According to r²SCAN+U, FeSc2GaO6 in Pna21 has a net magnetic moment of 0.00 μB per formula unit. According to r²SCAN, SnO2 in Imm2 has a net magnetic moment of 0.00 μB per formula unit. According to r²SCAN, SnGe9 in P-1 has a net magnetic moment of 0.00 μB per formula unit. According to r²SCAN, Th3Ni3Sn4 in I-43d has a net magnetic moment of 0.00 μB per formula unit. According to r²SCAN, TiTcB4 in Immm has a net magnetic moment of 0.00 μB per formula unit. According to r²SCAN+rVV10, NaSnCl3 in R3c has a net magnetic moment of 0.00 μB per formula unit. According to r²SCANh, Zn2TiO4 in Imma has a net magnetic moment of 0.00 μB per formula unit. According to SCAN, TiTaO4 in I41md (remark: other calculations of this phase find no net moment) has a net magnetic moment of 1.00 μB per formula unit.